{"compound": "CdAs2PbO6", "space_group": "R3", "system": "in the CdSb2PbO6 lattice", "method": "GGA-PBEsol", "min. optical phonon freq. at Γ (imag. as negative) [cm-1]": 63.45, "mean high-frequency relative permittivity": 5.234, "n∞ (orientational average)": 2.288}